DFT results

Calculations on Au8MnCu3 (C2/m) with SevenNet-0 (machine-learned potential) (remark: doubtful: the cell and its end members may not have kept one structure) yield a mixing energy relative to Au₂Cu and Au₂Mn in the I4/mmm structure of 1.619 meV atom⁻¹.